1. Ba2SrFeN3 (space group R-3): r²SCAN magnetic moment 0.00 μB/formula unit
2. Sc₃Ni₂CuAl₃ (space group P-6): r²SCAN total magnetization per formula unit 0.00 Bohr magnetons
3. Sr₂Mg₃S₅ (space group I4/mmm): r²SCAN net magnetic moment 0.00 μB/formula unit
4. UI₄Br (space group P-1): r2SCAN+rVV10 total spin moment 0.00 μB/formula unit
5. Ti₃Ag₇Ga₂ (space group P4/mmm): r2SCAN+rVV10 (remark: the magnetic order is undecided) net magnetic moment 0.00 μB per formula unit
6. LiZnP (space group F-43m): LAK total spin moment 0.00 μB/formula unit
7. Fe₃Si₂O₈ (space group P2₁/c): r2SCAN+U magnetic moment 0.00 μB/formula unit
8. Lu₃O₃ClF₂ (space group P-3m1): PBE net magnetic moment 0.00 μB per formula unit